DFT results

Formula & Space group & Case & Theory & Result \\
\hline
Tutton's salt K2Zn(SO4)2·6H2O & - & - & r²SCAN & m_e* (3° from c*) 0.52 m₀; effective electron mass m*_e (⊥ to that direction) 0.54 m₀ \\
ZnBe3Se4 & P-43m, no. 215 & Sb_Se defect & r2SCAN, against HSE06's band edges & acceptor ionization energy ΔE_A from the valence band edge 1.71 eV; deepest defect energy level (above the VBM or below the CBM, whichever is closer) 1.71 eV \\